compound	space group	functional	result
cubic Ba4Pt	Pm-3m	r2SCAN	imaginary dielectric function ε2 (interband only) at 3 eV 4.8; imaginary dielectric function ε2 (interband only) at 5 eV 2.1
trigonal Sr6Rh2Ag	P-31m	r2SCAN	imaginary dielectric function ε2 (interband only) at 3 eV 4.8; imaginary dielectric function ε2 (interband only) at 5 eV 1.8
orthorhombic ErNiGa	Pnma	r2SCAN	imaginary dielectric function ε2 (interband only) at 3 eV 12; imaginary dielectric function ε2 (interband only) at 5 eV 7.4
tetragonal Ti5Fe4Al	P4/mmm	r2SCAN	imaginary dielectric function ε2 (interband only) at 0.5 eV 61; imaginary dielectric function ε2 (interband only) at 0.75 eV 40; imaginary dielectric function ε2 (interband only) at 1 eV 31; imaginary dielectric function ε2 (interband only) at 1.25 eV 31; imaginary dielectric function ε2 (interband only) at 1.5 eV 29; imaginary dielectric function ε2 (interband only) at 2 eV 22
hexagonal Y2Ni3Si	P6_3/mmc	r2SCAN	imaginary dielectric function ε2 (interband only) at 3 eV 15; imaginary dielectric function ε2 (interband only) at 5 eV 7.3
orthorhombic Nd3Ag4Sn4	Immm	r2SCAN	imaginary dielectric function ε2 (interband only) at 0.5 eV 35; imaginary dielectric function ε2 (interband only) at 0.75 eV 20; imaginary dielectric function ε2 (interband only) at 1 eV 16; imaginary dielectric function ε2 (interband only) at 1.25 eV 18; imaginary dielectric function ε2 (interband only) at 1.5 eV 24; imaginary dielectric function ε2 (interband only) at 2 eV 18
inverse perovskite Sc3InN	-	r2SCAN	imaginary dielectric function ε2 (interband only) at 0.5 eV 0.00; imaginary dielectric function ε2 (interband only) at 0.75 eV 0.00; imaginary dielectric function ε2 (interband only) at 1 eV 0.28; imaginary dielectric function ε2 (interband only) at 1.25 eV 9.5; imaginary dielectric function ε2 (interband only) at 1.5 eV 18; imaginary dielectric function ε2 (interband only) at 2 eV 18
LaPdAu11	C2/m	r2SCAN	imaginary dielectric function ε2 (interband only) at 3 eV 9.7; imaginary dielectric function ε2 (interband only) at 5 eV 5.3
Sc6GeP2Se3	C2/m	r2SCAN	imaginary dielectric function ε2 (interband only) at 0.5 eV 4.0; imaginary dielectric function ε2 (interband only) at 0.75 eV 2.7; imaginary dielectric function ε2 (interband only) at 1 eV 3.5; imaginary dielectric function ε2 (interband only) at 1.25 eV 6.6; imaginary dielectric function ε2 (interband only) at 1.5 eV 7.5; imaginary dielectric function ε2 (interband only) at 2 eV 9.9
ZnF3	R-3c	r2SCAN	imaginary dielectric function ε2 (interband only) at 0.5 eV 15; imaginary dielectric function ε2 (interband only) at 0.75 eV 18; imaginary dielectric function ε2 (interband only) at 1 eV 9.9; imaginary dielectric function ε2 (interband only) at 1.25 eV 7.6; imaginary dielectric function ε2 (interband only) at 1.5 eV 8.1; imaginary dielectric function ε2 (interband only) at 2 eV 4.0
La6NiIr2Pt	R3	r2SCAN	imaginary dielectric function ε2 (interband only) at 0.5 eV 53; imaginary dielectric function ε2 (interband only) at 0.75 eV 46; imaginary dielectric function ε2 (interband only) at 1 eV 37; imaginary dielectric function ε2 (interband only) at 1.25 eV 27; imaginary dielectric function ε2 (interband only) at 1.5 eV 21; imaginary dielectric function ε2 (interband only) at 2 eV 14
tetragonal Mg4In3	I4/mmm	r2SCAN	imaginary dielectric function ε2 (interband only) at 3 eV 5.1; imaginary dielectric function ε2 (interband only) at 5 eV 0.85